Calculated properties

PBEsol + spin-orbit coupling predicts that tetragonal RhAuZn2 in P4/mmm has a resistivity at room temperature with current parallel to a of 8.8 micro-ohm cm and a ρ_c(300 K) of 6.8 micro-ohm cm.